First-principles data

With r2SCAN meta-GGA, we obtain for VW2 (I4/mmm, #139) a volume of the conventional unit cell of 89.57 Å³ and a number of formula units Z of 2.
With r2SCAN+rVV10, we obtain for Ca4Rh2CuZn (P-6m2, #187) a volume of the conventional unit cell (Z = 1) of 218.6 Å³ and a volume per atom of 27.32 Å³.
Calculations on BaRh6P4 (P-6m2) with r2SCAN meta-GGA yield a volume of the conventional unit cell of 163.1 Å³ and a number of formula units Z of 1.
Calculations on Rb2Be2O3 (P2_1/c, #14) with r2SCAN+rVV10 yield a volume of the conventional unit cell (14 atoms) of 244.3 Å³.